## orthorhombic FeMnNi3 in Cmcm, #63, pressurized to 5 GPa
r²SCAN results
longest Mn bond length in the first coordination shell: 2.673 Å
relative change in volume ΔV/V0: -2.630 %

## NbMn2Te6 in C2/m, +0.8% biaxial strain in the (010) plane
rVV10 results
longest Mn bond length in the first coordination shell: 2.750 Å
out-of-plane strain ε⊥ for the (010) orientation: -0.244 %